Compound  Symmetry  Case  Method  Result
C9H7FO  P-1, #2  -  r2SCAN+rVV10  electron density of states mass 5.3 m_e; effective density of conduction states at 300 K 3.1e+20 per cm³; distance to the next conduction band 0.14 eV; hole density of states mass 17 m_e; effective density of valence states at 300 K 1.8e+21 per cm³; distance to the next valence band 0.11 eV
GeSbSe  C2/m, #12  -  r2SCAN+rVV10  net moment 0.00 μB/atom
Si  -  Si_i–Ge_Si complex  HSE06  metastable transition level above valence band (+2/+1) 0.72 eV; metastable transition level below conduction band (+2/+1) 0.42 eV; metastable transition level above valence band (+1/0) 0.53 eV; metastable transition level below conduction band (+1/0) 0.62 eV
P  Amm2, #38  -  r2SCAN+rVV10  nearest neighbours (P–P) 2.14 Å
Zr2Te  P63/mmc, #194  -  r²SCAN  volume 24.6 Å³/atom
Mo7La7O30  R-3, #148  neutral point defect V_O, at (0.1, 0.24, 0.64), Wyckoff 18f, μ_O at the O-rich limit  r2SCAN+U  change of net moment 2 μB
CoZnTeO6  P-31c, #163  -  r2SCAN+U shifted to the HSE06 gap  computed onset above band gap 0.02 eV; onset of direct absorption at 10 per μm 2.84 eV; direct absorption at 589 nm 0.00 per μm; efficiency of an ideal solar cell 0.5 μm thick by direct absorption 10.0 %
C24H30Cl2N2O6  P-1, #2  -  r2SCAN+rVV10  quadrupole coupling size (Cl) 68.6 MHz; highest NQR line (Cl) 34.4 MHz